Computed values

Formula; Symmetry; Functional; ω_p [eV]; Square root of the mean-square Fermi velocity [×10⁵ m/s]; Electrical resistivity times electron MFP [×10⁻¹⁶ Ω m²]; Smallest intraband plasma frequency [eV]; Largest principal plasma frequency [eV]; Resistivity scaling figure of merit ρλ for the best axis [×10⁻¹⁶ Ω m²]
Hf₃Zr₂Ni₂; C2/m, monoclinic; r2SCAN meta-GGA; 2.83; 2.80; 18.2; 2.32; 3.36; 13.0
Ca₄Cu₄Si₃; Cmcm, orthorhombic; r2SCAN meta-GGA; 2.65; 4.10; 32.2; 1.76; 3.59; 20.1
MnRh4; I4/m; r2SCAN meta-GGA; 3.83; 2.58; 9.51; 3.67; 4.13; 7.81
Ca₁₂Rh₅; I4/m, tetragonal; r2SCAN meta-GGA; 2.21; 3.87; 40.6; 2.10; 2.41; 34.0
Pd4Ag; Immm; r2SCAN meta-GGA; 5.17; 3.60; 9.46; 4.57; 5.76; 7.21
Mg₂NiRuAs₂; Ibam, orthorhombic; r2SCAN meta-GGA; 2.83; 3.10; 21.2; 2.74; 2.97; 19.1
Ba₂Pt₄Ga₃Sn; P-4m2, tetragonal; r2SCAN meta-GGA; 4.21; 5.38; 16.0; 2.27; 4.90; 11.9
Pt₉ZnAl₂; P4/mmm, tetragonal; r2SCAN meta-GGA; 5.27; 4.62; 9.01; 5.01; 5.40; 8.60
BaMgAuZn₂; Imm2, orthorhombic; r2SCAN meta-GGA; 4.99; 6.13; 13.3; 4.61; 5.28; 11.9
VWMo2; P4/mmm; r2SCAN meta-GGA; 7.09; 8.05; 8.46; 6.99; 7.27; 7.97
BaCaAu₂In; I-4m2, tetragonal; r2SCAN meta-GGA; 3.81; 5.38; 19.2; 3.41; 4.00; 16.8
CaLa₅; P-62m, hexagonal; r2SCAN meta-GGA; 1.76; 1.80; 30.5; 1.60; 2.04; 23.8